Calculated properties

At the DFT (PBEsol) level, Ga4InIrLa (P4/mmm) shows a unit cell volume of 138.8 Å³, a number of formula units Z of 1 and a volume per atom of 19.83 Å³. At the DFT (PBEsol) level, AlGaInAs3 (I4mm) shows a unit cell volume (Z = 2) of 255.2 Å³. According to r2SCAN meta-GGA, CuPt3Sc3Ge2 (P-62m) has a unit cell volume (9 atoms) of 149.6 Å³ and a volume per atom of 16.62 Å³. At the RPBE level, ilmenite BiNaO3 shows a unit cell volume (hexagonal axes, Z = 6) of 475.5 Å³. According to r2SCAN+rVV10, Ni5Se8 (F-43m) has a unit cell volume (52 atoms) of 950.6 Å³. According to DFT (PBEsol), RuCo3Si4 (R3) has a unit cell volume (hexagonal axes) of 269.5 Å³, a number of formula units Z of 3 and a volume per atom of 11.23 Å³. According to DFT (PBEsol), SnAu (Cmcm) has a unit cell volume (8 atoms) of 171.8 Å³. At the HSE06 hybrid DFT level, Rb2GeBr2I2 (I4/mmm) shows a unit cell volume (Z = 2) of 566.8 Å³. At the PET-MAD-S 1.6 (machine-learned potential) level, MgCdZn2S4 (R3m) shows a unit cell volume (hexagonal axes, 24 atoms) of 521.3 Å³ and a volume per atom of 21.72 Å³. At the HSE06 hybrid DFT level, KF3 (R-3m) shows a unit cell volume (hexagonal axes, 12 atoms) of 262.1 Å³. At the rigid-ion Morse (force field) level, ZnMg3O4 (Imm2) shows a unit cell volume of 178.5 Å³ and a number of formula units Z of 2. At the r2SCAN+rVV10 level, Cd2ZnSe3 (Imm2) shows a unit cell volume (Z = 2) of 314.9 Å³. According to rev-vdW-DF2, MoTaSnS6 (P3m1) has a unit cell volume of 178.3 Å³, a number of atoms in the cell of 9 and a volume per atom of 19.81 Å³. According to r2SCAN+rVV10, C4H6N4O4 (P-1) has a unit cell volume (Z = 2) of 333.4 Å³. According to MACE-MPA-0 (machine-learned potential), Gd6As2PSb3 (C2/m) has a unit cell volume of 665.2 Å³ and a number of formula units Z of 2. At the r2SCAN+rVV10 level, C13H13NO2S (P21) shows a unit cell volume (60 atoms) of 566.4 Å³.